Y12Ni6Si (space group Im-3, cubic) | r²SCAN | EFG Vzz (Si): 0.00 ×10²¹ V/m²
amorphous Si88Al12 oxynitride with 74% N | r²SCAN with HSE06's shift (remark: a learned potential made the glass) | calculated Tauc gap: 4.939 eV | n at 633 nm: 1.908
wurtzite GaN (space group P63mc), Ca on Ga's site next to Si on Ga's site | HSE06 | net spin magnetic moment ms at defect charge +1: 1 Bohr magnetons | net spin magnetic moment ms at defect charge 0: 0 Bohr magnetons
TiCoSi (space group F-43m, cubic) | LDA | electronic density of states near the Fermi level (within about 0.2 eV): 1.898 states/eV per atom | mean magnitude of the group velocity on the Fermi surface: 1.487 10⁵ m/s
YGe(111) contact on LiF(100) | r²SCAN+rVV10 with HSE06 band edges (remark: this method failed a lab check: a barrier's change between two metals on one substrate) | n-type SBH: 4.60 eV | p-type SBH: 7.25 eV
CaAl2Sb2O7 (space group R32, rhombohedral), electrons as charge carriers | HSE06 with spin–orbit coupling | thermopower at 600 K for a doping level of 1e+18 cm⁻³: -667 μV/K | thermopower at 600 K for a doping level of 1e+19 cm⁻³: -469 μV/K | thermopower at 600 K for a doping level of 1e+20 cm⁻³: -271 μV/K | thermopower at 600 K for a doping level of 1e+21 cm⁻³: -84 μV/K
ScPd2Ga on BAs(110) | r²SCAN | interface energy: 0.95 J m⁻²
CrRh9Ir2 (space group P4/mmm, tetragonal) | r²SCAN | net magnetization: 0.11 μB per atom